Simulation summary

| Crystal | Symmetry | Functional | Result |
|---|---|---|---|
| Hf5CN4 | R-3m | MACE-MPA-0 (machine-learned potential) | volume of the unit cell (hexagonal axes, Z = 3) 353.8 Å³ |
| AlGa2In2As5 | C2 | DFT-PBEsol | volume of the unit cell 993.0 Å³; number of formula units Z 4 |
| HgCeRbO3 | C2/m | DFT-r2SCAN | conventional cell volume 2807 Å³; number of formula units Z 24 |
| CdCuSi3Sb5 | P1 | r2SCAN+rVV10 | cell volume 275.5 Å³; number of formula units Z 1 |
| InSnTe | R-3m | optPBE-vdW | unit-cell volume (hexagonal axes, 18 atoms) 688.0 Å³; volume per atom 38.22 Å³ |
| Rh2Cd3AuZn6 | I4mm | DFT-HSE06 | cell volume 389.0 Å³; number of formula units Z 2 |
| AlY2TeSeBr5 | C2 | DFT-r2SCAN | cell volume V 1406 Å³; number of formula units Z 4 |
| Sn3AgSe6 | R3 | r2SCAN+rVV10 | conventional cell volume (hexagonal axes) 774.0 Å³; number of formula units Z 3 |